AuK2As [Cmcm, no. 63] | r2SCAN+rVV10 | me*: 0.29 m₀
C41H35FeNP2 [P1] | r2SCAN+rVV10 | me*: 8.20 m₀
double perovskite NbCrSr2O6 | r2SCAN+U | me*: 0.69 m₀
C17H15NO [P-1, no. 2] | r2SCAN+rVV10 | me*: 4.50 m₀
BiScBa2O6 [Fm-3m, no. 225] | hybrid DFT (HSE06) (remark: doubtful) | me*: 0.53 m₀
Hg3GeO2F6 [P-3m1, no. 164] | r2SCAN+rVV10 | me*: 0.61 m₀
Li2Na2K4Te3Se [Fmm2, no. 42] | r2SCAN+D4 | me*: 0.26 m₀
V3O4F2 [Pmn2_1, no. 31] | r2SCAN+U | me*: 6.70 m₀